First-principles data

PET-OMat-S (machine-learned potential) predicts that LaHgSi in P63/mmc has a conventional cell volume of 149.8 Å³ and a number of atoms in the cell of 6.